Calculated properties

CdBr2 [Fm-3m]; MS-B86bl; unit cell volume (12 atoms) 347.9 Å³; volume per atom 28.99 Å³
yttrium silicide YSi2 [#191]; GGA-PBE; unit cell volume 57.67 Å³; number of atoms in the cell 3
yttrium beryllium boride Y3BeB5 [#189]; GGA-PBE; unit cell volume (9 atoms) 114.8 Å³; volume per atom 12.76 Å³
Y8C3N [R-3m]; PET-MAD-S 1.6 (machine-learned potential); unit cell volume (hexagonal axes) 820.4 Å³; number of formula units Z 3
Pb3BiRhIr3O14 [R-3m]; r²SCAN; unit cell volume (hexagonal axes, 66 atoms) 813.1 Å³
SrMn2Al9 intermetallic [#191]; r²SCAN; unit cell volume (12 atoms) 220.0 Å³
Mg3Sc2 [R-3m]; GGA-PBEsol; unit cell volume (hexagonal axes) 346.3 Å³; number of formula units Z 3
cadmium molybdenum nitride Cd3MoN4 [#31]; r2SCAN+rVV10; unit cell volume 241.1 Å³; number of formula units Z 2
LiInTe2 [P3m1]; PET-MAD-S 1.6 (machine-learned potential); unit cell volume 131.4 Å³; number of formula units Z 1
lead telluride PbTe3 [#123]; r²SCAN; unit cell volume (Z = 1) 134.8 Å³
Cs2PdC2 [P-3m1]; GGA-PBEsol; unit cell volume 141.8 Å³; number of formula units Z 1
bismuth scandium oxide BiScO3 [#161]; TM; unit cell volume (hexagonal axes) 410.4 Å³; number of atoms in the cell 30; volume per atom 13.68 Å³
ThCdK2Te3S [#6]; GGA-PBEsol; unit cell volume (8 atoms) 277.9 Å³
tin oxide SnO [#31]; DFT-LDA; unit cell volume (4 atoms) 69.31 Å³; volume per atom 17.33 Å³
cadmium indium zirconium sulfide CdIn2Zr2S8 [#44]; r2SCAN+rVV10; unit cell volume (26 atoms) 612.0 Å³
lanthanum platinum aluminum oxide LaPtAlO [#129]; GGA-PBE; unit cell volume 155.8 Å³; number of atoms in the cell 8; volume per atom 19.47 Å³